r2SCAN+rVV10 gives BaGeS$_{3}$ [P2$_{1}$/c, no. 14] an elastic stiffness constant C$_{11}$ of 47.5 GPa, an elastic stiffness constant C$_{12}$ of 22.1 GPa, an elastic stiffness constant C$_{13}$ of 21.7 GPa, an elastic stiffness constant C$_{22}$ of 41.7 GPa, an elastic stiffness constant C$_{23}$ of 28.6 GPa and an elastic stiffness constant C$_{33}$ of 57.2 GPa.
DFT-r2SCAN predicts that Y$_{4}$ZrSi$_{3}$ [P$\bar{3}$1m, no. 162] has an elastic stiffness constant C$_{11}$ of 164 GPa, an elastic stiffness constant C$_{12}$ of 51.9 GPa, an elastic stiffness constant C$_{13}$ of 41.3 GPa, an elastic stiffness constant C$_{33}$ of 136 GPa, an elastic stiffness constant C$_{44}$ of 58.3 GPa and an elastic stiffness constant C$_{15}$ of 4.5 GPa.